Calculated properties

With r2SCAN, we obtain for rhombohedral Ca3Zn2Al7 (R-3m) (remark: metallic, and in good metals electrons carry most of the heat) a Pugh's ratio B/G of 1.40, a P-wave velocity VP of 6.45 km s⁻¹, a transverse acoustic velocity of 3.90 km s⁻¹, an average speed of sound of 4.31 km s⁻¹, a Debye temperature θD of 475 K and an amorphous limit of the lattice thermal conductivity of 1.1 W/m-K.